According to EAM (force field), aluminium [No. 225] has a conventional cell volume of 65.55 Å³ and a number of atoms in the cell of 4.
At the MS-B86bl level, PtAu [No. 166] shows a unit cell volume (hexagonal axes) of 95.41 Å³ and a number of formula units Z of 3.
At the HSE level, GaAlBP3 [Cm] shows a unit cell volume of 205.9 Å³ and a number of formula units Z of 2.
According to r²SCAN, Sc2PtNiZn4 [Amm2] has a unit cell volume (16 atoms) of 257.1 Å³ and a volume per atom of 16.07 Å³.
According to MACE-MPA-0 (machine-learned potential), GePb₂C₂Sn [No. 156] (remark: doubtful: it relaxed to a cell whose proportions differ from the given one's by over 8%) has a cell volume V (6 atoms) of 129.1 Å³ and a volume per atom of 21.52 Å³.
According to GGA-PBE, CrB4 [Pnnm] has a unit-cell volume of 73.50 Å³ and a number of atoms in the cell of 10.
According to r²SCAN+rVV10, Fr2CaTe2 [Ibam] has a unit cell volume of 1013 Å³ and a number of formula units Z of 4.
At the OFR2 level, La₂AuAl₇ [No. 115] shows a cell volume V of 205.4 Å³ and a number of formula units Z of 1.
According to HSE, MnP-type palladium monogermanide has a cell volume V (8 atoms) of 127.4 Å³ and a volume per atom of 15.93 Å³.
According to GGA-PBEsol, Na₃VS₂Se₂ [No. 35] has a volume of the conventional unit cell (16 atoms) of 657.5 Å³.
At the r²SCAN level, ZrAsTe [No. 62] shows a volume of the unit cell of 269.9 Å³ and a number of formula units Z of 4.
At the PET-OMat-S (machine-learned potential) level, Dy₂IrRu₃Si₄ [No. 21] shows a cell volume of 333.1 Å³ and a number of formula units Z of 2.